{"formula": "Hf9Mo4S", "sg": "P63/mmc", "xc": "r2SCAN", "volume of the unit cell [Å³]": 552.7, "number of formula units Z": 2, "volume per atom [Å³]": 19.74}
{"formula": "Ba3 O9 Ti2 Zr1", "sg": "No. 99", "xc": "rigid-ion Morse (force field)", "remark": "doubtful", "volume of the unit cell (Z = 1) [Å³]": 203.0, "volume per atom [Å³]": 13.54}
{"formula": "Co2 N1 Pd1 V1", "sg": "No. 123", "xc": "r2SCAN", "volume of the unit cell [Å³]": 56.44, "number of atoms in the cell": 5, "volume per atom [Å³]": 11.29}
{"formula": "fcc Pd", "xc": "EAM (force field)", "volume of the unit cell (4 atoms) [Å³]": 58.86}
{"formula": "Hf1 Ti1 V10", "sg": "No. 12", "xc": "HISS", "volume of the unit cell [Å³]": 341.2, "number of formula units Z": 2}
{"formula": "Ca1 La1 P1 Te1", "sg": "No. 160", "xc": "AM05+U", "volume of the unit cell (hexagonal axes) [Å³]": 349.2, "number of atoms in the cell": 12}
{"formula": "Ba1 In2 Mg2 N4", "sg": "No. 12", "xc": "r2SCAN", "volume of the unit cell (18 atoms) [Å³]": 274.9}
{"formula": "Ga1 Li2", "sg": "No. 63", "xc": "PBEsol+D3(BJ)", "volume of the unit cell (12 atoms) [Å³]": 170.7, "volume per atom [Å³]": 14.23}
{"formula": "F3 Ni1", "sg": "No. 227", "xc": "r²SCAN+U", "volume of the unit cell (Z = 16) [Å³]": 961.3, "volume per atom [Å³]": 15.02}
{"formula": "Ga3Al3B2As8", "sg": "R3m", "xc": "r2SCAN", "volume of the unit cell (hexagonal axes) [Å³]": 987.1, "number of formula units Z": 3}
{"formula": "Cu1 Li1 Lu2 Se4", "sg": "No. 160", "xc": "r²SCAN+rVV10", "volume of the unit cell (hexagonal axes, Z = 3) [Å³]": 527.5}
{"formula": "Co1 Zr3", "sg": "No. 63", "xc": "r2SCAN", "volume of the unit cell (16 atoms) [Å³]": 318.9}
{"formula": "Rb2ZrI6", "sg": "Fm-3m", "xc": "PBEsol", "volume of the unit cell [Å³]": 1497, "number of atoms in the cell": 36, "volume per atom [Å³]": 41.57}
{"formula": "Co1 Mg1 Sb1", "sg": "No. 216", "xc": "r2SCAN", "volume of the unit cell (Z = 4) [Å³]": 219.1, "volume per atom [Å³]": 18.26}
{"formula": "Bi1 C2 K1 O6", "sg": "No. 4", "xc": "rev-vdW-DF2", "volume of the unit cell (20 atoms) [Å³]": 296.0}
{"formula": "As1 N3 Nb2 Ta2", "sg": "No. 25", "xc": "r2SCAN", "volume of the unit cell (8 atoms) [Å³]": 99.27}
{"formula": "Cs2 Mg1 P2 Sn1", "sg": "No. 115", "xc": "PBEsol", "volume of the unit cell [Å³]": 250.2, "number of atoms in the cell": 6}
{"formula": "In1 Li1 Se2", "sg": "No. 140", "xc": "r2SCAN", "volume of the unit cell [Å³]": 384.3, "number of atoms in the cell": 16}
{"formula": "CaScS2", "sg": "R-3m", "xc": "r2SCAN", "volume of the unit cell (hexagonal axes, 12 atoms) [Å³]": 239.6, "volume per atom [Å³]": 19.97}
{"formula": "Ga3 Si5 Ti4", "sg": "No. 8", "xc": "HSE06", "volume of the unit cell (Z = 2) [Å³]": 353.5}
{"formula": "FeV2O6", "sg": "P-1", "xc": "r²SCAN+U", "volume of the unit cell [Å³]": 303.8, "number of atoms in the cell": 27}
{"formula": "B6 Mo2 Ti1", "sg": "No. 166", "xc": "PBEsol", "volume of the unit cell (hexagonal axes, Z = 3) [Å³]": 230.2, "volume per atom [Å³]": 8.525}
{"formula": "Ba1 O8 P2 Zr1", "sg": "No. 164", "xc": "PBEsol", "volume of the unit cell (12 atoms) [Å³]": 180.8}
{"formula": "NaSe", "sg": "P63/mmc", "xc": "HSE06", "volume of the unit cell [Å³]": 203.9, "number of atoms in the cell": 8}
{"formula": "Pb3 S3 Se2 Sn2", "sg": "No. 166", "xc": "r²SCAN+SOC", "volume of the unit cell (hexagonal axes, 30 atoms) [Å³]": 802.1, "volume per atom [Å³]": 26.74}
{"formula": "B1 Ca3 N3", "sg": "No. 123", "xc": "r²SCAN0", "volume of the unit cell [Å³]": 101.7, "number of formula units Z": 1}
{"formula": "Rh3 Sb1 Te5", "sg": "No. 31", "xc": "r²SCAN+rVV10", "volume of the unit cell [Å³]": 1267, "number of atoms in the cell": 54, "volume per atom [Å³]": 23.46}
{"formula": "La4 Ni3 Os1", "sg": "No. 25", "xc": "r2SCAN", "volume of the unit cell [Å³]": 184.9, "number of atoms in the cell": 8, "volume per atom [Å³]": 23.11}
{"formula": "Ba1 Ge2 O4", "sg": "No. 14", "xc": "r2SCAN", "volume of the unit cell [Å³]": 527.2, "number of atoms in the cell": 28}
{"formula": "Au1 Ta2 Zn1", "sg": "No. 123", "xc": "PET-OMat-S (machine-learned potential)", "volume of the unit cell (Z = 1) [Å³]": 67.29}
{"formula": "LiIrS2", "sg": "R-3m", "xc": "r2SCAN", "volume of the unit cell (hexagonal axes, 12 atoms) [Å³]": 193.3, "volume per atom [Å³]": 16.11}
{"formula": "CdIn2SiO6", "sg": "R3", "xc": "PET-OMAD-S (machine-learned potential)", "volume of the unit cell (hexagonal axes) [Å³]": 670.4, "number of formula units Z": 6, "volume per atom [Å³]": 11.17}